DFT results

- ORa$_{3}$Sn in No. 221, temperature: 300, bands: hse06, doping: 20: Boltzmann transport at a constant relaxation time (r2SCAN's bands fitted to HSE06's, with spin-orbit coupling) S (n-type, 10²⁰ cm⁻³, 300 K, constant τ) -49 uV/K, electron m*$_{cond}$ at n = 10²⁰ cm⁻³ and 300 K 0.22 mₑ, Fermi surface complexity factor at 300 K for an electron concentration of 10²⁰ cm⁻³ 2.1, peak thermoelectric power factor (PF) for electrons at 300 K with a constant relaxation time of 10 fs 9.5 μW/(cm K²), n-type PF_max (best axis, 300 K, τ = 10 fs) 9.5 μW/(cm K²), peak σS² along the most favorable axis relative to σS² along the least favorable axis at equal n-type doping (300 K) 1.0